Computed values

HgPbTeSe in Pmm2
functional: DFT-PBEsol
cell volume (Z = 1): 147.1 Å³

KSnTa2O6 in #225
functional: DFT-PBEsol
unit cell volume: 514.7 Å³
number of atoms in the cell: 40
volume per atom: 12.87 Å³

Zr2WSi2 in #127
functional: DFT-PBEsol
cell volume V: 166.8 Å³
number of atoms in the cell: 10

Ba2PbBr3I3 in #143
functional: PET-OMAD-S (machine-learned potential)
unit cell volume: 613.0 Å³
number of formula units Z: 2

Ca3Y3ScSe8 in #166
functional: r2SCAN+rVV10
unit cell volume (hexagonal axes): 1149 Å³
number of formula units Z: 3
volume per atom: 25.54 Å³

Ca6HfO8 in #225
functional: HISS
volume of the unit cell: 862.2 Å³
number of formula units Z: 4

AlB2N2As in P3m1
functional: DFT-PBEsol
conventional cell volume (6 atoms): 60.09 Å³

Li2Ni2Si in #166
functional: DFT (r2SCAN)
cell volume (hexagonal axes): 168.0 Å³
number of atoms in the cell: 15
volume per atom: 11.20 Å³